{"compound": "Cs2AuGaI6", "space_group": "P4/mmm, #123", "method": "GGA-PBE", "volume of the conventional unit cell (Z = 1) [Å³]": 406.5}
{"compound": "NiAs-type VS", "method": "r2SCAN+rVV10", "volume of the conventional unit cell [Å³]": 52.73, "number of formula units Z": 2, "volume per atom [Å³]": 13.18}
{"compound": "BaCo5Sb3", "space_group": "Cmcm", "method": "r²SCAN", "volume of the conventional unit cell [Å³]": 675.4, "number of formula units Z": 4}
{"compound": "GeHf2N4", "space_group": "Pm, #6", "method": "SevenNet-0 (machine-learned potential)", "volume of the conventional unit cell (14 atoms) [Å³]": 208.9}
{"compound": "SrAu2Zn2", "space_group": "I4/mmm, #139", "method": "r²SCAN", "volume of the conventional unit cell (10 atoms) [Å³]": 212.8}
{"compound": "In5PAs3Sb", "space_group": "R3m, #160", "method": "GGA-PBEsol", "volume of the conventional unit cell (hexagonal axes) [Å³]": 865.6, "number of formula units Z": 3}
{"compound": "hexagonal Bi2Ge2Te5", "method": "r2SCAN+rVV10", "volume of the conventional unit cell (9 atoms) [Å³]": 279.5, "volume per atom [Å³]": 31.06}
{"compound": "ZrAgGe2", "space_group": "P4/nmm, #129", "method": "r²SCAN", "volume of the conventional unit cell [Å³]": 144.4, "number of atoms in the cell": 8}